Within r2SCAN, Y4CuC2S [P-6m2] is found to have a sulfur electric field gradient (Vzz) of 1.85 ×10²¹ V/m², a ηQ(S) of 0.00, an absolute value of the nuclear quadrupole coupling constant of sulfur of 3.10 MHz and a highest NQR transition frequency for S of 1.55 MHz.

Within r2SCAN+rVV10, NaLiHgBr4 [#74] is found to have a sodium electric field gradient (Vzz) of -0.186 ×10²¹ V/m², an absolute value of the nuclear quadrupole coupling constant of sodium of 0.468 MHz, a highest NQR transition frequency for Na of 0.234 MHz and a ηQ(Li) of 0.94.

Within r2SCAN, AgScGeS3 [#63] is found to have a germanium electric field gradient (Vzz) of -7.47 ×10²¹ V/m², a ηQ(Ge) of 1, an absolute value of the nuclear quadrupole coupling constant of germanium of 35.4 MHz and a highest NQR transition frequency for Ge of 5.40 MHz.

Zr2GaN [#194] was studied in r2SCAN, where its zirconium electric field gradient (Vzz) equals 1.97 ×10²¹ V/m², its ηQ(Zr) equals 0.00, its absolute value of the nuclear quadrupole coupling constant of zirconium equals 8.40 MHz, its highest NQR transition frequency for Zr equals 2.52 MHz, its gallium electric field gradient (Vzz) equals -16.0 ×10²¹ V/m² and its ηQ(Ga) equals 0.00.